Computed values

r2SCAN, against HSE06's band edges predicts that palladium at the titanium position in O20 Sn1 Ti9 (space group C2/m, No. 12) has a defect's acceptor level, above the valence-band top of 2.03 eV and a defect's deepest level, from the nearer band edge of 1.41 eV. DFT-r2SCAN gives O8 Ta2 Zn3 (space group C2/c, No. 15) (at 300 K) a frequency below which heat is carried (50%) of 39 cm-1 and a frequency below which heat is carried (90%) of 113 cm-1.